Computed values

We ran DFT (r2SCAN) on chalcopyrite magnesium silicon diphosphide and found that its energy above hull is 0.0 meV/atom, its cohesive energy is 3.81 eV/atom and its density is 2.28 g/cm³. In the lab, it shows a density of 2.3 g/cm³ (chalcopyrite, 298 K, X-ray). When monoclinic C9H10N2O4S (No. 4) is calculated with r2SCAN+rVV10, the energy above hull is 226 meV/atom, the cohesive energy is 4.83 eV/atom and the density is 1.65 g/cm³. When a film of Ag2BaGeS4(110) [I-42m] on In4Sn3O12(001) [P-1] is calculated with r2SCAN+rVV10, the work of separation is 1.49 J/m², the shortest distance across is 2.21 Å and the interface dipole is -0.823 eV. When monoclinic CsGaTeS (No. 9) is calculated with hybrid DFT (HSE06), the theoretical band gap is 3.16 eV. When tetragonal ScAu2In (No. 123) is calculated with DFT (r2SCAN), the width of hyperbolic range is 0.00 eV and the mean interband ε2 from 800 to 2500 nm is 44. When tetragonal In2GaAs3 (No. 115) is calculated with PET-OMAD-S+D3(BJ) (machine-learned potential), the formation energy is -0.16 eV per atom. When hexagonal HgZnSSe (No. 186) is calculated with SCAN, the volume is 24.0 Å³ per atom. When tetragonal MoFe2Pt (No. 119) is calculated with DFT (r2SCAN), the sizes of spin moments (with spin-orbit coupling, Mo) is 0.86 μB and the net spin moment (with spin-orbit coupling) is 3.92 μB per formula unit.